crystal  space group  case  lab value  method  result
GaIn2Ca2  C2/m, monoclinic  -  -  r2SCAN  energy above the ground-state hull 39 meV/atom; crystal binding energy relative to isolated atoms 2.91 eV per atom; electronic DOS g(EF) 0.28 per eV per atom; band-structure Sommerfeld coefficient γ_band 3.35 mJ/(mol K²); mass density 4.70 g/cm^3
V4Pt5Zn  P4/mmm  -  -  r2SCAN  energy above the ground-state hull 30 meV/atom; crystal binding energy relative to isolated atoms 5.50 eV per atom; electronic DOS g(EF) 0.64 per eV per atom; band-structure Sommerfeld coefficient γ_band 15.2 mJ/(mol K²); mass density 14.53 g/cm^3; formation energy E_f calculated with spin–orbit coupling (SOC) -0.630 eV per atom
ScYLa2S6  P2_1/c, monoclinic  -  -  r2SCAN  lattice vibrational entropy at 50 K 35 J/(mol K); lattice vibrational entropy at 100 K 105 J/(mol K); lattice vibrational entropy at 200 K 231 J/(mol K); lattice vibrational entropy at 298 K 319 J/(mol K); lattice vibrational entropy at 600 K 486 J/(mol K); lattice vibrational entropy at 1000 K 612 J/(mol K)
Zn2Ag2La  I4/mmm, tetragonal  -  -  r2SCAN  energy above the ground-state hull 47 meV/atom; crystal binding energy relative to isolated atoms 2.78 eV per atom; electronic DOS g(EF) 0.70 per eV per atom; band-structure Sommerfeld coefficient γ_band 8.30 mJ/(mol K²); mass density 7.75 g/cm^3
Al2Ga8Zn  C2/m, monoclinic  -  -  r2SCAN  energy above the ground-state hull 108 meV/atom; crystal binding energy relative to isolated atoms 2.74 eV per atom; electronic DOS g(EF) 0.34 per eV per atom; band-structure Sommerfeld coefficient γ_band 8.8 mJ/(mol K²); mass density 5.77 g/cm^3
AlHf8  I4/mmm, tetragonal  -  -  r2SCAN  energy above the ground-state hull 49 meV/atom; crystal binding energy relative to isolated atoms 6.12 eV per atom; electronic DOS g(EF) 0.83 per eV per atom; band-structure Sommerfeld coefficient γ_band 17.64 mJ/(mol K²); mass density 12.48 g/cm^3; formation energy E_f calculated with spin–orbit coupling (SOC) -0.067 eV per atom
Pd3Mo  Pmmn, orthorhombic  -  -  r2SCAN  energy above the ground-state hull 40 meV/atom; crystal binding energy relative to isolated atoms 4.53 eV per atom; electronic DOS g(EF) 0.68 per eV per atom; band-structure Sommerfeld coefficient γ_band 6.36 mJ/(mol K²); mass density 11.63 g/cm^3
Ta2CuAu  P4mm  -  -  r2SCAN  energy above the ground-state hull 82 meV/atom; crystal binding energy relative to isolated atoms 5.83 eV per atom; electronic DOS g(EF) 0.66 per eV per atom; band-structure Sommerfeld coefficient γ_band 6.28 mJ/(mol K²); mass density 15.94 g/cm^3; formation energy E_f calculated with spin–orbit coupling (SOC) -0.041 eV per atom
ScNb2B4  Immm  -  -  PBEsol+DMFT  γel 4.102 mJ/(mol K²)
Gd2GeCl2  P-3m1  -  -  r²SCAN+rVV10  lattice vibrational entropy at 50 K 22.0 J/(mol K); lattice vibrational entropy at 100 K 69.0 J/(mol K); lattice vibrational entropy at 200 K 141.0 J/(mol K); lattice vibrational entropy at 298 K 188.0 J/(mol K); lattice vibrational entropy at 600 K 273.5 J/(mol K); lattice vibrational entropy at 1000 K 336.5 J/(mol K)
CuAl2-type Fe2B  -  -  Sommerfeld coefficient = 10.641 mJ/(mol K²)  PBEsol+DMFT  γel 43.92 mJ/(mol K²)
ordered Ba0.5Sr0.5WO4  I-4, tetragonal  -  -  r2SCAN  average linear CTE at room temperature 11.91 ×10⁻⁶ K⁻¹; Grüneisen coefficient at a temperature of 300 K 1.193; isobaric heat capacity Cp at room temperature 116.82 J/(mol K); entropy S at T = 298.15 K 146.94 J/(mol K)
Ti2CSe  P6_3/mmc, hexagonal  -  -  r2SCAN  energy above the ground-state hull 0.0 meV/atom; crystal binding energy relative to isolated atoms 6.10 eV per atom; electronic DOS g(EF) 0.28 per eV per atom; band-structure Sommerfeld coefficient γ_band 2.60 mJ/(mol K²); mass density 5.78 g/cm^3
Cr2NiSe4  C2/m, monoclinic  -  -  r2SCAN  molar heat capacity at constant volume at 50 K 43.4 J/(mol K); molar heat capacity at constant volume at 100 K 107.8 J/(mol K); molar heat capacity at constant volume at 200 K 151.9 J/(mol K); molar heat capacity at constant volume at 298 K 163.8 J/(mol K); molar heat capacity at constant volume at 600 K 171.5 J/(mol K); molar heat capacity at constant volume at 1000 K 173.6 J/(mol K)
GaZn5Cu6  Cmmm, orthorhombic  -  -  r2SCAN  energy above the ground-state hull 13 meV/atom; crystal binding energy relative to isolated atoms 2.90 eV per atom; electronic DOS g(EF) 0.22 per eV per atom; band-structure Sommerfeld coefficient γ_band 6.1 mJ/(mol K²); mass density 8.59 g/cm^3
ordered Zr0.5Ti3.5AuAg  I4mm, tetragonal  -  -  PBEsol+DMFT  γel 8.502 mJ/(mol K²)
Mg3NbAu4  P4/mmm  -1% biaxial strain in the (001) plane  -  PBEsol+DMFT  γel 7.968 mJ/(mol K²)
Al5Pt3Ti  Imm2, orthorhombic  -  -  PBEsol+DMFT  γel 13.860 mJ/(mol K²)
In2AuNi2  P3m1, trigonal  -  -  PBEsol+DMFT  γel 7.225 mJ/(mol K²)
Zn9Ir2Sr  I4_1/amd, tetragonal  -  -  r2SCAN  energy above the ground-state hull 0.0 meV/atom; crystal binding energy relative to isolated atoms 2.74 eV per atom; electronic DOS g(EF) 0.37 per eV per atom; band-structure Sommerfeld coefficient γ_band 10.4 mJ/(mol K²); mass density 9.12 g/cm^3; formation energy E_f calculated with spin–orbit coupling (SOC) -0.295 eV per atom
Ga2ZnPt4Fe  P4/mmm, tetragonal  -  -  r2SCAN  energy above the ground-state hull 69 meV/atom; crystal binding energy relative to isolated atoms 4.85 eV per atom; electronic DOS g(EF) 0.27 per eV per atom; band-structure Sommerfeld coefficient γ_band 5.20 mJ/(mol K²); mass density 14.96 g/cm^3; formation energy E_f calculated with spin–orbit coupling (SOC) -0.497 eV per atom
CdSm2Ge2  P4/mbm, tetragonal  -  -  r2SCAN  electronic DOS g(EF) 0.32 per eV per atom; band-structure Sommerfeld coefficient γ_band 3.75 mJ/(mol K²); mass density 7.91 g/cm^3
HoCu4Al8  I4/mmm  -  -  r2SCAN  energy above the ground-state hull 0.0 meV/atom; electronic DOS g(EF) 0.25 per eV per atom; band-structure Sommerfeld coefficient γ_band 7.7 mJ/(mol K²); mass density 5.44 g/cm^3
ordered CsSr0.5Ca0.5H3  Fm-3m, cubic  -  -  PBEsol  lowest zone-center optical phonon frequency (negative if imaginary) 55.75 cm^-1; mean high-frequency relative permittivity 3.556; average linear CTE at room temperature 16.76 ×10⁻⁶ K⁻¹; Grüneisen coefficient at a temperature of 300 K 0.819; isobaric heat capacity Cp at room temperature 88.15 J/(mol K); entropy S at T = 298.15 K 122.55 J/(mol K)
FeCo3  Fm-3m  -  -  r²SCAN, quasi-harmonic to first order, at constant pressure, with the electrons' part, if any  heat capacity at constant pressure at room temperature (r2SCAN) 94.8 J/(mol K)
GaV3C  Cmcm, orthorhombic  -  -  r²SCAN+DMFT at 600 K with a fixed double counting  relative DMFT spectral weight of the magnetic ions at the poorer gap edge (taken as 0 for no gap or a gap set by a wide band) 0.00 %; electronic heat capacity coefficient by DMFT 7.10 mJ/(mol K²)
Al6C3N2  R-3m, rhombohedral  -  density = 3.076 g/cm³ (X-ray density, X-ray diffraction)  r2SCAN  energy above the ground-state hull 101 meV/atom; crystal binding energy relative to isolated atoms 5.54 eV per atom; electronic DOS g(EF) 0.05 per eV per atom; band-structure Sommerfeld coefficient γ_band 1.3 mJ/(mol K²); mass density 3.04 g/cm^3
Sr2PtAu3  Pmm2  -  -  r2SCAN  energy above the ground-state hull 63 meV/atom; crystal binding energy relative to isolated atoms 4.02 eV per atom; electronic DOS g(EF) 0.33 per eV per atom; band-structure Sommerfeld coefficient γ_band 4.68 mJ/(mol K²); mass density 10.62 g/cm^3; formation energy E_f calculated with spin–orbit coupling (SOC) -0.749 eV per atom
PbAgNaBr4  Imma, orthorhombic  -  -  r²SCAN+rVV10  molar heat capacity at constant volume at 50 K 103.6 J/(mol K); molar heat capacity at constant volume at 100 K 147.7 J/(mol K); molar heat capacity at constant volume at 200 K 166.6 J/(mol K); molar heat capacity at constant volume at 298 K 170.8 J/(mol K); molar heat capacity at constant volume at 600 K 173.6 J/(mol K); molar heat capacity at constant volume at 1000 K 174.3 J/(mol K)
ordered CdAs0.25P1.75  P2, monoclinic  -  -  PET-OMAD-S (machine-learned potential)  average linear CTE at room temperature 8.325 ×10⁻⁶ K⁻¹; Grüneisen coefficient at a temperature of 300 K 0.718; isobaric heat capacity Cp at room temperature 67.35 J/(mol K); entropy S at T = 298.15 K 95.04 J/(mol K)
NiV4  Fmmm, orthorhombic  -  -  PBEsol+DMFT  γel 22.610 mJ/(mol K²)
ordered Si0.5Ge0.5  P-3m1, trigonal  -  -  PBEsol  lowest zone-center optical phonon frequency (negative if imaginary) 73.47 cm^-1; average linear CTE at room temperature 3.738 ×10⁻⁶ K⁻¹; in-plane (⊥ c) coefficient of linear thermal expansion at room temperature 3.481 ×10⁻⁶ K⁻¹; linear thermal expansion coefficient parallel to the c axis at room temperature 4.253 ×10⁻⁶ K⁻¹; Grüneisen coefficient at a temperature of 300 K 0.540; isobaric heat capacity Cp at room temperature 21.65 J/(mol K)